First-principles data

Within MACE-MPA-0 (machine-learned potential), Mg2Cd2ZnO5 in Cm is found to have a volume of the conventional unit cell of 279.0 Å³ and a number of atoms in the cell of 20.

Within LAK, TiPdNiGa in F4̄3m is found to have a volume of the conventional unit cell (Z = 4) of 231.0 Å³.

Within GFN1-xTB (tight binding), Ru₉Pt in P6̄m2 is found to have a volume of the conventional unit cell (Z = 1) of 145.6 Å³ and a volume per atom of 14.56 Å³.

LaIr₄Sb₁₂ in Im3̄ was studied in r2SCAN+rVV10, where its volume of the conventional unit cell equals 824.2 Å³, its number of formula units Z equals 2 and its volume per atom equals 24.24 Å³.

Cu₂ZnPbS₄ in Pmn2₁ was studied in DFT (PBEsol), where its volume of the conventional unit cell (16 atoms) equals 323.8 Å³ and its volume per atom equals 20.23 Å³.

Within DFT (PBEsol), CoPt6Ni5 in Cmmm is found to have a volume of the conventional unit cell of 308.9 Å³ and a number of atoms in the cell of 24.

Hf₂Zn₂Ga in Cmmm was studied in DFT (PBEsol), where its volume of the conventional unit cell (Z = 2) equals 167.0 Å³ and its volume per atom equals 16.70 Å³.

AgInS₂ in P3m1 was studied in r2SCAN meta-GGA, where its volume of the conventional unit cell (Z = 1) equals 86.68 Å³.

Within r2SCAN meta-GGA, Zr₃Cu₄Sn₄ in I4̄2m is found to have a volume of the conventional unit cell of 465.3 Å³ and a number of formula units Z of 2.

alpha-Ti₂Be₁₇ was studied in r2SCAN+rVV10, where its volume of the conventional unit cell (hexagonal axes) equals 498.2 Å³ and its number of atoms in the cell equals 57.

ZnPo in F4̄3m was studied in PET-MAD-S 1.6 (machine-learned potential), where its volume of the conventional unit cell (8 atoms) equals 253.2 Å³.

YNi₄Ge in Cmmm was studied in PET-OMat-S (machine-learned potential), where its volume of the conventional unit cell equals 168.4 Å³ and its number of atoms in the cell equals 12.

Y₃CuTe₅ in Cm was studied in r2SCAN meta-GGA, where its volume of the conventional unit cell equals 591.7 Å³ and its number of formula units Z equals 2.

Mn₄Pt₃Al₄ in P4/mmm was studied in r2SCAN meta-GGA, where its volume of the conventional unit cell equals 166.4 Å³ and its number of formula units Z equals 1.

Ti3ZnN in Cmcm was studied in r2SCAN meta-GGA, where its volume of the conventional unit cell (20 atoms) equals 270.2 Å³.

YNiZnSi₂ in I4̄m2 was studied in optB86b-vdW, where its volume of the conventional unit cell (10 atoms) equals 156.7 Å³.